strained cells' stresses (r²SCAN+rVV10) run on Hg₂NbCl₇ in Cc, temperature: 300, bands: hse06, carriers: holes, doping: 19 finished: longitudinal modulus, as AMSET was given it = 24 GPa
strained cells' stresses (r²SCAN) run on Mg₂SiO₄ in Fd-3m, temperature: 300, bands: hse06, carriers: electrons, doping: 19 finished: longitudinal modulus, as AMSET was given it = 363 GPa
strained cells' stresses (r²SCAN) run on BaP₈ in P-1 finished: longitudinal modulus, as AMSET was given it = 79 GPa
strained cells' stresses (r²SCAN+D4) run on ScHI₂ in R3m, temperature: 300, carriers: holes, doping: 19 finished: longitudinal modulus, as AMSET was given it = 46 GPa
strained cells' stresses (r²SCAN) run on RbGaSbH in P3m1, temperature: 300, bands: hse06, carriers: electrons, doping: 19 finished: longitudinal modulus, as AMSET was given it = 53 GPa
strained cells' stresses (r²SCAN+rVV10) run on GaAlS₂ in P3m1, temperature: 300, bands: hse06, carriers: holes, doping: 19 finished: longitudinal modulus, as AMSET was given it = 63 GPa